Simulation summary

Ge2ON2 (Cmc21), Al on Ge's site
functional: DD-RSH-CAM
remark: further charges may be stable
acceptor level (−1/0) above E<sub>v</sub>: 2.05 eV
acceptor level (−1/0) below E<sub>c</sub>: 3.67 eV

amorphous Y2O3, Sc on Y's site, mean over sites
functional: DFT (r2SCAN)
remark: the same calculation in HSE06 failed its lab check; a learned potential made the glass
donor level (0/+1) above E<sub>v</sub>: 0.12 eV
acceptor level (−1/0) above E<sub>v</sub>: 3.94 eV

cubic Zn<sub>3</sub>MgS<sub>4</sub> (P-43m, #215), point defect S<sub>i</sub>
functional: hybrid DFT (HSE06)
remark: further charges may be stable
transition level (0/+2) above E<sub>v</sub>: 0.56 eV
transition level (0/+2) below E<sub>c</sub>: 3.01 eV
transition level (−2/0) above E<sub>v</sub>: 3.36 eV
transition level (−2/0) below E<sub>c</sub>: 0.21 eV

hexagonal MoWS<sub>4</sub> (P-6m2, #187), point defect Mo<sub>i</sub>
functional: r²SCAN+rVV10 with HSE06 band edges
remark: further charges may be stable
triple donor level (+2/+3) above E<sub>v</sub>: 0.48 eV
triple donor level (+2/+3) below E<sub>c</sub>: 0.89 eV

Lu(SeO3)F (P21/m), N on O's site, site 2e at 0.08 0.25 0.47
functional: hybrid DFT (HSE06)
donor level (0/+1) above E<sub>v</sub>: 2.07 eV
donor level (0/+1) below E<sub>c</sub>: 3.34 eV
acceptor level (−1/0) above E<sub>v</sub>: 2.49 eV
acceptor level (−1/0) below E<sub>c</sub>: 2.92 eV

wurtzite GaN (P63mc), C on Ga's site next to O on N's site
functional: DFT (r2SCAN)
double donor level (+1/+2) above E<sub>v</sub>: 1.89 eV

MgSn2O5 (Cmcm), interstitial H
functional: hybrid DFT (HSE06)
donor level (0/+1) above E<sub>v</sub>: 3.55 eV
donor level (0/+1) below E<sub>c</sub>: 0.05 eV

reidite (ZrSiO4) (I41/a), Mn on Zr's site
functional: r²SCAN with HSE06 band edges
double donor level (+1/+2) above E<sub>v</sub>: 0.54 eV
double donor level (+1/+2) below E<sub>c</sub>: 5.44 eV
donor level (0/+1) above E<sub>v</sub>: 0.85 eV
donor level (0/+1) below E<sub>c</sub>: 5.13 eV
acceptor level (−1/0) above E<sub>v</sub>: 1.78 eV
acceptor level (−1/0) below E<sub>c</sub>: 4.20 eV

rhombohedral TeSe<sub>2</sub> (R-3m, #166), point defect H<sub>i</sub>
functional: r²SCAN+rVV10 with HSE06 band edges
donor level (0/+1) above E<sub>v</sub>: 0.41 eV
donor level (0/+1) below E<sub>c</sub>: 0.00 eV

Bi7Ta3O18 (P1), F on O's site, site 1a at 0.32 0.47 0.93
functional: r²SCAN with HSE06 band edges
donor level (0/+1) above E<sub>v</sub>: 3.10 eV
donor level (0/+1) below E<sub>c</sub>: 0.56 eV

ZnAs2O4 (P21/c), interstitial As
functional: DD-RSH-CAM
transition level (+1/+3) above E<sub>v</sub>: 1.97 eV
transition level (+1/+3) below E<sub>c</sub>: 4.04 eV
donor level (0/+1) above E<sub>v</sub>: 3.58 eV
donor level (0/+1) below E<sub>c</sub>: 2.43 eV
acceptor level (−1/0) above E<sub>v</sub>: 3.63 eV
acceptor level (−1/0) below E<sub>c</sub>: 2.39 eV

AgZn2AlSe4 (I-42m), Se vacancy
functional: r²SCAN with HSE06 band edges
transition level (0/+2) above E<sub>v</sub>: 0.82 eV
transition level (0/+2) below E<sub>c</sub>: 1.39 eV